* a-Ta$_{0.69}$Si$_{0.31}$O$_{2.345}$: r²SCAN+rVV10 (remark: a learned potential made the glass) average Z*(O) -2.23 e, average Z*(Si) 3.84 e, average Z*(Ta) 5.89 e
* Y2Ti4Al3N3 (C2/c): r²SCAN stiffness coefficient c$_{44}$ 94.3 GPa, stiffness coefficient c$_{55}$ 90.9 GPa, stiffness coefficient c$_{66}$ 114 GPa, stiffness coefficient c$_{15}$ 1.9 GPa, stiffness coefficient c$_{25}$ 0.6 GPa, stiffness coefficient c$_{35}$ 0.1 GPa
* Co$_2$CaO$_4$(12-2) surface (P2$_1$/m, No. 11), spin-paired calculation: r²SCAN+rVV10 surface energy per unit area 1.59 J/m²
* In$_3$AuSr (I4mm, No. 107): r²SCAN wavelength of the dip in reflectivity 520 nm, dip reflectance 55 %
* cubic TaLuPb$_2$O$_6$(110) surface: r²SCAN (remark: about 0.7 eV less on a face of like energy; the crystal distorts in a learned potential) surface EA (semi-local DFT) 3.08 eV, surface ionisation potential from a semi-local functional 5.93 eV
* Fe3Pt (Cmcm): r²SCAN real part of the dielectric function at 633 nm -5.8, ε″(633 nm) 18
* MnMgTl$_2$O$_6$ (R3, No. 146): r²SCAN n-type DOS effective mass 0.36 m_0, conduction-band effective DOS at 300 K 5.4e+18 per cm³, spacing of the two lowest conduction bands in the spin channel of the CBM 0.98 eV, hole effective mass 4.8 m_0, hole density-of-states effective mass 8.2 m_0, effective density of states in the valence band at 300 K 5.9e+20 per cm³
* Mn$_3$NaRb$_2$F$_{12}$ (P-1, No. 2): r²SCAN+U effective density of states in the valence band at 300 K 3e+20 per cm³, energy separation to the next valence band of the same spin 0.00 eV, energy spacing ΔE between the α- and β-spin valence-band tops 2.36 eV
* CuPd$_4$ (I4/mmm, No. 139): r²SCAN + spin-orbit coupling net spin magnetization 0.15 T
* InVNbC (P-3m1, No. 164): r²SCAN bulk modulus B$_0$ 157 GPa
* tetragonal Ni-Ir-Pd compound Ni4IrPd (P4/mmm, #123): r²SCAN C$_{abs}$/V of a small sphere in water (400–700 nm) 13 μm²/μm³, C$_{abs}$/V of a small sphere in water (700–1350 nm) 2.6 μm²/μm³
* AgCd2GaTe4 (I-42m): r²SCAN+rVV10 mean atomic volume 32.3 Å3/atom
* CsOH (Pnma): r²SCAN V$_{zz}$(Cs) 2.50 ×10²¹ V/m², asymmetry parameter of the electric field gradient at Cs 0.56, Cs quadrupolar coupling constant C$_Q$ (absolute value) 0.208 MHz, highest zero-field quadrupole resonance frequency of the Cs nuclei 0.043 MHz, V$_{zz}$(O) 12.4 ×10²¹ V/m², asymmetry parameter of the electric field gradient at O 0.04
* Mn$_2$ZrF$_8$·6H$_2$O (C2/c, No. 15): r²SCAN+U+rVV10 n(H 1s) per atom summed over filled states 0.3, normalized first moment of the occupied H 1s projected density of states about the VBM -7.91 eV, n(F 2p) per atom summed over filled states 5.6, normalized first moment of the occupied F 2p projected density of states about the VBM -4.17 eV
* ordered In$_2$Se$_{0.5}$S$_{0.5}$ (Amm2, No. 38), biaxially strained by +0.5% in the (001) plane: r²SCAN maximum first-shell bond length around indium 3.187 Å, strain perpendicular to the (001) plane -0.354 %
* TaBaSbO$_6$ (P-31c, No. 163): r²SCAN V$_{zz}$(O) 6.14 ×10²¹ V/m², asymmetry parameter of the electric field gradient at O 0.23, O quadrupolar coupling constant C$_Q$ (absolute value) 3.80 MHz, highest zero-field quadrupole resonance frequency of the O nuclei 1.13 MHz
* YbSeO$_3$F (P2$_1$/c, No. 14): r²SCAN hydrostatic pressure coefficient of the energy gap 22.7 meV/GPa, computed dE_g/d ln V -1.52 eV, computed hydrostatic deformation potential of the lowest direct gap (dE/d ln V) -1.44 eV, normalized volume derivative of the magnetic moment, (V/M)(dM/dV) 0.01, bulk modulus of elasticity 66.8 GPa
* wurtzite CdSe (P63mc), +1% biaxial strain in the (10-10) plane: PET-OMat-S (machine-learned potential) softest optical mode frequency at q = 0 (negative if unstable) 37.83 1/cm
* AuSn$_4$(001) [Ccce] on a Ge$_2$Sb$_2$Te$_5$(0001) [P-3m1] substrate: r²SCAN+rVV10 with HSE06 band edges (remark: this method failed a lab check: a barrier's change between two metals on one substrate) φ$_{Bn}$ 0.00296 eV, φ$_{Bp}$ 0.330 eV
* α-MoMnO$_4$, cobalt atom occupying a manganese lattice site (site 2 of 2), on 1 of 4 sublattice sites: GGA-PBEsol (remark: not the ground state; doubtful: the cell isn't fully relaxed) total spin magnetic moment of the cell 17.59 μB, largest local spin magnetic moment μ$_{spin}$ 3.998 μB
* Au$_3$Sr$_2$Ba$_2$ (I2$_1$3, No. 199): r²SCAN interband contribution to ε$_2$ at 0.5 eV 55, interband contribution to ε$_2$ at 0.75 eV 44, interband contribution to ε$_2$ at 1 eV 30, interband contribution to ε$_2$ at 1.25 eV 27, interband contribution to ε$_2$ at 1.5 eV 22, interband contribution to ε$_2$ at 2 eV 7.5
* Zn$_4$Pt$_2$Ca (P4$_2$/mnm, No. 136): r²SCAN crystallographic density D$_x$ 9.69 g/cc, energy relative to competing phases -9 meV atom⁻¹, cohesive energy of the solid 3.41 eV atom⁻¹, density of states at the Fermi level 0.29 per eV per atom
* Ni$_2$NdSb$_2$ (I4/mmm, No. 139): r²SCAN C$_{abs}$/V of a small sphere in water (400–700 nm) 19 μm²/μm³, C$_{abs}$/V of a small sphere in water (700–1350 nm) 6.0 μm²/μm³
* PuAgLiO$_4$ (Imma, No. 74): r²SCAN energy above the hull (EAH) 34 meV atom⁻¹, cohesive energy of the solid 4.77 eV atom⁻¹, crystallographic density D$_x$ 7.40 g/cc, spin-orbit-corrected formation energy per atom -2.109 eV atom⁻¹